1. RbZnSbCl6 [P312]: r2SCAN+rVV10 unit cell volume 272.4 Å³, number of formula units Z 1
2. HfGe3Si2N8 [Pm]: PBE unit cell volume (14 atoms) 177.9 Å³
3. Ti2ReO6 [P2_1/c]: r2SCAN+U unit cell volume 193.0 Å³, number of atoms in the cell 18
4. InAl3Sb4 [P-43m]: r2SCAN+rVV10 unit cell volume 243.5 Å³, number of atoms in the cell 8
5. LaIrGa5 [P4/mmm]: vdW-DF2 unit cell volume (Z = 1) 157.9 Å³, volume per atom 22.55 Å³
6. SrGaB2S5O [P1]: HSE06 unit cell volume 191.6 Å³, number of atoms in the cell 10
7. SrTi15C12O6 [P-31m]: r²SCAN unit cell volume 380.8 Å³, number of formula units Z 1
8. SnSbTe3 [P2_1/m]: r²SCAN unit cell volume 335.6 Å³, number of formula units Z 2
9. Hf4NbN4 [I4/m]: r2SCAN+SOC unit cell volume (Z = 2) 225.8 Å³
10. Ga4Ta3NbO16 [C2]: PBEsol unit cell volume 510.3 Å³, number of atoms in the cell 48, volume per atom 10.63 Å³
11. CsAuS2 [P4/mbm]: LDA unit cell volume (8 atoms) 213.6 Å³, volume per atom 26.70 Å³
12. Al2NP [R3m]: AM05 unit cell volume (hexagonal axes, Z = 3) 180.1 Å³
13. Cu3Au-type PdAu3: PBE unit cell volume (Z = 1) 69.07 Å³
14. Zr3O [R32]: SevenNet-0 (machine-learned potential) unit cell volume (hexagonal axes) 877.7 Å³, number of formula units Z 12
15. Ba4CaMnSi8B4O28 [Fmm2]: PBE0 unit cell volume (184 atoms) 2436 Å³
16. Sn5S2Se2Te [R3m]: PET-OMat-S (machine-learned potential) unit cell volume (hexagonal axes) 826.3 Å³, number of formula units Z 3
17. Mo3SiC [Cmcm]: PBEsol unit cell volume 255.8 Å³, number of atoms in the cell 20, volume per atom 12.79 Å³
18. B1 InAs: HSE06 unit cell volume 183.2 Å³, number of atoms in the cell 8
19. Pb2TeSe [R-3m]: r2SCAN+rVV10 unit cell volume (hexagonal axes) 377.4 Å³, number of atoms in the cell 12
20. SrCuInSe3 [Cmcm]: r²SCAN unit cell volume 567.6 Å³, number of formula units Z 4, volume per atom 23.65 Å³
21. LiAgSn2 [P-3m1]: PBE unit cell volume 93.47 Å³, number of formula units Z 1
22. Sn2Pb3Si3 [Pm]: PBE unit cell volume 259.1 Å³, number of formula units Z 1
23. Ba4Mg [I4/mmm]: r2SCAN+rVV10 unit cell volume 550.9 Å³, number of atoms in the cell 10, volume per atom 55.09 Å³
24. In3AlN2P2 [Cm]: PET-OMAD-S (machine-learned potential) unit cell volume (16 atoms) 301.7 Å³